First-principles data

K4Pu3S8Sb [R-3m]
functional: r²SCAN+rVV10
computed Eg (with SOC): 0.72 eV

SrNiAuGa2 [P4/nmm]
functional: DFT-r2SCAN
computed Eg (with SOC): 0.00 eV

MgTaZn2 [P4/mmm]
functional: DFT-r2SCAN
computed Eg (with SOC): 0.00 eV

Br12Mn5Pb [C2/m]
functional: DFT-HSE06
computed Eg (with SOC): 3.84 eV

BaBi2O16V4 [P-3]
functional: DFT-HSE06
computed Eg (with SOC): 2.96 eV

BaCuBi [P63/mmc]
functional: r²SCAN+rVV10
computed Eg (with SOC): 0.00 eV

Ac2BiNiO6 [C2/m]
functional: r²SCAN+U
computed Eg (with SOC): 0.00 eV

Sr3VPO8 [R-3m], random substitutional alloy
functional: DFT-HSE06
computed Eg (with SOC): 5.39 eV

Ir2NiRh [I-4m2]
functional: DFT-r2SCAN
computed Eg (with SOC): 0.00 eV

CuPtZr4 [Cmmm]
functional: DFT-r2SCAN
computed Eg (with SOC): 0.00 eV

MoNi2P4W [P-6m2]
functional: DFT-HSE06
computed Eg (with SOC): 0.00 eV

Hg4CdTeSe4 [I-4m2]
functional: DFT-HSE06
computed Eg (with SOC): 0.00 eV

EuAl2S4 [Fddd]
functional: DFT-HSE06
computed Eg (with SOC): 2.66 eV

InLa4Sn3 [Pmm2]
functional: DFT-r2SCAN
computed Eg (with SOC): 0.00 eV

In3Sn3Bi [P-1]
functional: DFT-HSE06
computed Eg (with SOC): 0.00 eV

O10Pa4V [R-3m]
functional: DFT-r2SCAN
computed Eg (with SOC): 0.00 eV

InLi3Sb2 [Ibam]
functional: DFT-HSE06
computed Eg (with SOC): 0.00 eV

BaCuSbSn [Cmcm]
functional: r²SCAN+rVV10
computed Eg (with SOC): 0.00 eV

B8Ba23O24P8Pb [P3m1]
functional: DFT-HSE06
computed Eg (with SOC): 2.17 eV

NiPt3 [P-6m2]
functional: DFT-r2SCAN
computed Eg (with SOC): 0.00 eV

GdPPt [P-6m2]
functional: DFT-r2SCAN
computed Eg (with SOC): 0.00 eV

HfIn3Te8Y3 [R-3m]
functional: DFT-HSE06
computed Eg (with SOC): 0.00 eV

Ge7S32Si8Ti [P-4]
functional: r²SCANh
computed Eg (with SOC): 2.80 eV
mass per unit volume: 2.68 g/cm^3
energy relative to the most stable decomposition products: 33 meV/atom

Al0.246In0.754P [F-43m], random substitutional alloy
functional: DFT-HSE06
computed Eg (with SOC): 1.98 eV
computed bowing parameter b of the energy gap: 0.55 eV